Computed values

## PdCuAu$_4$ (C2/m)
r2SCAN results
bare conduction-electron plasma energy E$_p$: 7.27 eV
minimum Drude plasma frequency over polarization directions: 6.80 eV
LSPR quality factor −ε′/ε″ (λ = 633 nm): 0.84
solar absorptance α$_s$ (opaque): 28 %
visible light transmission (VLT) through a 10 nm film: 35 %
spectral extent of optical hyperbolicity: 0.00 eV